First-principles data

We ran HSE06 on rhombohedral Ti2InN in R3m, #160 and found that its theoretical energy gap is 0.00 eV. As measured, Ti2InN (Cr2AlC type, P63/mmc) has a band gap of 0 eV (a metal, no gap).
When InMoO4F in C2/m is calculated with r²SCAN, the phonon cut-off frequency ν_max is 1008 1/cm and the ω_LO,max at Γ is 1008 1/cm.
We ran r2SCAN+rVV10 on Be2C(111)/InSb(111)A and found that its ideal work of separation (W_sep) is 0.487 J/m^2, its shortest distance across the interface is 2.74 Å and its interfacial dipole is -0.573 eV.
We ran r2SCAN with spin–orbit coupling on trigonal CuGaTe2 in P3m1, #156 (remark: The undoped crystal's own electrons and holes change the coefficient by 10 μV/K or more up to 10²⁰ per cm³ at 300 K, up to 10²¹ at 600 K and up to 10²¹ at 900 K, and the second set's often at heavier doping and lower temperature too. Those values, of which some even have their sign reversed, hang on the overlap, and on giving electrons and holes the same relaxation time. r2SCAN can close a real gap) and found that its intrinsic Seebeck coefficient along the a axis at room temperature is -40 uV/K, its intrinsic Seebeck coefficient along the a axis at 600 K is -66 uV/K, its intrinsic Seebeck coefficient along the a axis at 900 K is -74 uV/K, its intrinsic S_cc(300 K) is -53 uV/K, its intrinsic S_cc(600 K) is -92 uV/K and its intrinsic S_cc(900 K) is -106 uV/K.
We ran MACE-MPA-0 (machine-learned potential) on a rhombohedral RhCo4(0001) slab in R-3m, #166 (10.1 Å film) and found that its γ_surf is 2.23 J/m^2.
We ran r²SCAN on monoclinic VFe2NiPt in P2/m, #10 (1 + 1 superlattice) (remark: doubtful) and found that its DOS within ~0.4 eV of E_F is 0.779 states/eV per atom, its spin polarisation of the electronic states near the Fermi level is -35.50 % and its maximum spin magnetic moment on a single atom is 2.855 μ_B.
When a random solid solution of Ba0.75Ca0.25WO4 in I41/a, #88 is calculated with HSE06, the theoretical energy gap is 6.17 eV.
When tetragonal TaSb2 in P4/nmm, #129 is calculated with LDA, the DOS within ~0.2 eV of E_F is 0.577 states/eV per atom.
When the (010) surface of SnSi6C in Cm (7.3 Å film) is calculated with HSE06, the CBM depth below vacuum is 4.46 eV.
When monoclinic Ba2MgIn2As4 in C2/m, #12 is calculated with r2SCAN+rVV10, the E_above_hull is 62 meV atom⁻¹, the E_coh is 3.52 eV atom⁻¹ and the density is 5.55 g cm⁻³.
We ran r²SCAN on cubic Mo4Fe25 in I-43m, #217 and found that its density is 8.25 g cm⁻³.
When a nanosheet of rhombohedral CdSnSeTe in R3m, #160 (2 layers) is calculated with rev-vdW-DF2 (remark: doubtful), the work function is 4.73 eV.
When hexagonal Mg3Y3AuSi2 in P-62m, #189 is calculated with r²SCAN (remark: doubtful), the electron-phonon resistivity at 300 K is 54.9 micro-ohm cm.
When cubic KY3F10 is calculated with r²SCAN, the density is 4.29 g cm⁻³, the formation energy with respect to competing phases is -2 meV atom⁻¹ and the E_coh is 5.87 eV atom⁻¹. As measured, KY3F10 (Fm-3m) has a density of 4.28 g/cm³ (cubic, 300 K).
When amorphous Si73La15Ba12 oxide is calculated with r2SCAN+rVV10 (remark: a learned potential made the glass), the density is 3.501 g cm⁻³, the Young's modulus (Y) is 63.697 GPa, the mean number of nearest neighbours around a cation is 4.841, the average distance between bonded atoms is 2.029 Å and the per-atom formation energy is -3.159 eV atom⁻¹.
We ran r2SCAN+rVV10 shifted to the HSE06 gap on Sc2H2BrCl3 in P3m1 and found that its n_∞ is 2.15, its optical permittivity ε_opt is 4.62, its refractive index at 589 nm is 2.23, its zero-frequency electronic birefringence Δn(0) is 0.149, its birefringence value (Δn) at λ = 589 nm is 0.186 and its Abbe number is 19.
We ran r²SCAN on yttrium-site hafnium in tetragonal SrY2Sn9 in P4/mmm, #123 (1 in 4) and found that its DOS within ~0.4 eV of E_F is 0.472 states/eV per atom.
When monoclinic SrNi2(PO4)2·2H2O in C2/m, #12 is calculated with r2SCAN+U, the antiferromagnetic ordering temperature is 9.5 K, the magnetic transition temperature (MFA) is 19 K, the paramagnetic Curie temperature θ_p is 8.9 K, the magnon energy bandwidth is 8.6 meV, the highest magnon speed is 1.1 km/s and the minimum spin-wave velocity is 0.34 km/s.
We ran r2SCAN+U shifted to the HSE06 gap on rhombohedral Mg2TaWO6 in R3, #146 and found that its n_∞ is 2.21, its optical permittivity ε_opt is 4.90, its refractive index at 589 nm is 2.46, its zero-frequency electronic birefringence Δn(0) is 0.020, its birefringence value (Δn) at λ = 589 nm is 0.036 and its threshold energy for direct absorption of 1 per micrometer is 2.41 eV.
We ran HSE06 on triclinic Ca(PF6)F in P-1, #2 and found that its theoretical energy gap is 9.77 eV.
We ran r2SCAN with spin–orbit coupling on tetragonal MnNiPdAl in I-4m2, #119 and found that its spin part of the magnetisation is 1.02 T.
We ran GFN1-xTB (tight binding) on Ag6Si in R-3m and found that its V/N is 18.5 Å3/atom.
When tetragonal Ti2Mn2Ir2GaGe in P-4m2, #115 is calculated with r²SCAN, the Ti 3d orbital occupancy per atom is 2.9, the titanium 3d band centre (filled states only, Fermi level at zero) is -2.60 eV, the Mn 3d orbital occupancy per atom is 5.7, the manganese 3d band centre (filled states only, Fermi level at zero) is -3.00 eV, the Ir 5d orbital occupancy per atom is 8.0 and the iridium 5d band centre (filled states only, Fermi level at zero) is -3.71 eV.
We ran r²SCAN on monoclinic Sm2(CN2)3 in C2/m, #12 and found that its Sm rms displacement from equilibrium along a, ⟨u_a²⟩^(1/2), at 298 K is 0.075 Å, its √⟨u_b²⟩ of Sm at 298 K is 0.075 Å, its square root of the c-axis mean-square displacement (MSD) of Sm at 298 K is 0.070 Å, its C rms displacement from equilibrium along a, ⟨u_a²⟩^(1/2), at 298 K is 0.088 Å, its √⟨u_b²⟩ of C at 298 K is 0.098 Å and its square root of the c-axis mean-square displacement (MSD) of C at 298 K is 0.070 Å.
We ran r2SCAN+rVV10 on Tm(10-11)/Ca4Bi2O(001) (remark: this method failed a lab check: work of separation) and found that its ideal work of separation (W_sep) is 1.16 J/m^2.
We ran r²SCAN on an orthorhombic Bi24V2O41(100) slab in P222, #16 and found that its γ_surf is 0.67 J/m^2.
We ran HSE06 on tetragonal NaAcW2O8 in I-4, #82 and found that its theoretical minimum direct band gap is 5.99 eV, its theoretical band gap in the presence of spin-orbit coupling is 5.88 eV and its theoretical smallest direct gap including spin–orbit coupling (SOC) is 5.93 eV.
We ran r2SCAN with spin–orbit coupling on holes in the valence band of orthorhombic PdSe2 (remark: The undoped crystal's own electrons and holes change the coefficient by 10 μV/K or more up to 10²⁰ per cm³ at 300 K, up to 10²⁰ at 600 K and up to 10²⁰ at 900 K, and the second set's often at heavier doping and lower temperature too. Those values, of which some even have their sign reversed, hang on the overlap, and on giving electrons and holes the same relaxation time. r2SCAN can close a real gap. HSE06 gives these bands a gap of 0.57 eV) and found that its thermopower at room temperature for a doping level of 1e+18 cm⁻³ is -39 uV/K, its thermopower at room temperature for a doping level of 1e+19 cm⁻³ is -14 uV/K, its thermopower at room temperature for a doping level of 1e+20 cm⁻³ is 98 uV/K and its thermopower at room temperature for a doping level of 1e+21 cm⁻³ is 24 uV/K.
We ran SevenNet-0 (machine-learned potential) on Zn4N in Pm-3m and found that its Hill-averaged shear modulus G_H is 9.92 GPa, its modulus of elasticity (Hill average) is 28.26 GPa, its second-order elastic constant C11 is 87.82 GPa, its second-order elastic constant C12 is 50.20 GPa, its second-order elastic constant C44 is 6.27 GPa and its ν_VRH is 0.425.
We ran r²SCAN on tetragonal HfPtCu in I4mm, #107 and found that its g(E_F) is 0.33 per eV per atom.
We ran r²SCAN on orthorhombic Zr2Mn2In in Cmmm, #65 and found that its Re ε_r at 633 nm wavelength is -0.75 and its imaginary permittivity ε″ at 633 nm is 23.
We ran r²SCAN on WSi2 deposited on Si(110), with interfacial In and found that its γ_int is 1.66 J/m^2.